Calculated properties

At the PET-OMat-S (machine-learned potential) level, Au₂SnSb (P-6m2, #187) shows a cell volume (4 atoms) of 96.40 Å³.
At the DFT-PBEsol level, LaTaSi₃ (P6₃/mmc, #194) shows a cell volume (Z = 2) of 188.9 Å³.
At the DFT-PBEsol level, HfTi₂N₃ (C2/m, #12) shows a conventional cell volume of 242.1 Å³ and a number of formula units Z of 4.
According to optB88-vdW, YC (P6₃/mmc, #194) has a volume of the conventional unit cell of 66.60 Å³, a number of atoms in the cell of 4 and a volume per atom of 16.65 Å³.
At the r²SCAN+U+rVV10 level, Rb₃Na₃CrBr₈ (C2/m, #12) shows a unit-cell volume (30 atoms) of 986.4 Å³ and a volume per atom of 32.88 Å³.
At the DFT-r2SCAN level, Ag₃Ir₄O₁₄ (R-3m, #166) shows a unit-cell volume (hexagonal axes) of 759.8 Å³ and a number of formula units Z of 3.
At the PBE+D3(BJ) level, CsCl-type AgLi (Pm-3m, #221) shows a cell volume V of 29.44 Å³ and a number of atoms in the cell of 2.
According to DFT-PBE, Ba₂OBr₂ (Cmmm, #65) has a unit cell volume of 314.1 Å³ and a number of formula units Z of 2.
At the r²SCAN+rVV10 level, Sr2MnTiO6 (Fm-3m) shows a volume of the unit cell (40 atoms) of 451.6 Å³.
According to PET-OMat-S (machine-learned potential), InGa₂Sb₃ (P6₃mc, #186) has a cell volume V (Z = 2) of 386.9 Å³ and a volume per atom of 32.24 Å³.
At the rev-vdW-DF2 level, VSn₃S₇Te (P3m1, #156) shows a unit-cell volume (Z = 1) of 272.3 Å³.
According to MACE-MPA-0 (machine-learned potential), MgO (Fm-3m, #225) has a unit cell volume (Z = 4) of 77.12 Å³.
At the PET-OMAD-S (machine-learned potential) level, V₉Ir (C2/m, #12) shows a cell volume V of 259.1 Å³ and a number of atoms in the cell of 20.
According to PET-OMat-S (machine-learned potential), Ti₃Zn (Pm-3m, #221) has a conventional cell volume (4 atoms) of 64.93 Å³.
At the DFT-r2SCAN level, Pd5InAl2 (Cmmm) shows a unit cell volume (16 atoms) of 243.4 Å³.
At the DFT-r2SCAN level, CaCu₂GaAl (P4/nmm, #129) shows a cell volume (Z = 2) of 176.7 Å³.